First-principles data

nickel vanadium oxide NiVO₃ [P1̄]
functional: r²SCAN+U
formation energy per atom: -1.98 eV per atom

tin lead silicide Sn₂PbSi₅ [P4̄2m], -2.25% strain applied along the [001] axis
functional: LDA
remark: without LO-TO splitting
highest Γ-point phonon frequency: 437 cm^-1

K2AgCl3F [Immm]
functional: r²SCAN+rVV10
EFG tensor eigenvalue V_zz for K: -0.23 ×10²¹ V/m²
EFG asymmetry parameter η at the K site: 0.62
K quadrupolar coupling magnitude: 0.338 MHz
highest K NQR frequency: 0.179 MHz
EFG tensor eigenvalue V_zz for Ag: 6.98 ×10²¹ V/m²
EFG asymmetry parameter η at the Ag site: 0.66

C₁₀H₂₁NO₃ [P2₁]
functional: HSE06
calculated VBM–CBM gap: 6.64 eV